DFT results

crystal	symmetry	functional	calculated absorption onset relative to the band gap [eV]	energy at which direct absorption first reaches 10 per micrometre [eV]	direct contribution to the absorption coefficient at 589 nm [per μm]	limiting efficiency of a 0.5-micrometre-thick solar cell based on the direct absorption spectrum [%]
CdS	I4/m	r²SCAN+rVV10 shifted to the HSE06 gap	0.09	3.42	0.00	13.5
CuPtPS2	Cmc21	r²SCAN shifted to the HSE06 gap	0.57	1.50	29	14.1
C24H28Co2	P-1	r²SCAN+rVV10 shifted to the HSE06 gap	0.05	3.17	0.00	4.2
Li3Co3FeO8	C2/m	r²SCAN+U shifted to the HSE06 gap	0.23	3.24	0.00	6.0
Rb2Na2OsO6	C2/m	r²SCAN shifted to the HSE06 gap	0.29	3.31	0.00	6.5
MgZnTe2	P3m1	r²SCAN shifted to the HSE06 gap + spin-orbit coupling	0.11	3.45	0.79	18.4
Cs4Tc6Se13	C2/c	r²SCAN+rVV10 shifted to the HSE06 gap	0.19	2.23	8.1	25.8
NiInPuO6	P-31c	r²SCAN+U shifted to the HSE06 gap	0.02	2.69	0.00	11.8
Tl2ThSnS4	P2/m	r²SCAN+rVV10 shifted to the HSE06 gap	0.51	2.53	5.1	18.3
Pb2PtO4	Pbam	r²SCAN shifted to the HSE06 gap	0.73	3.04	0.91	13.3
Fr3KTe2	P-4m2	r²SCAN+rVV10 shifted to the HSE06 gap	0.60	3.32	0.00	7.0
PbUTaS6	P-31c	r²SCAN+rVV10 shifted to the HSE06 gap	0.46	1.99	19	20.5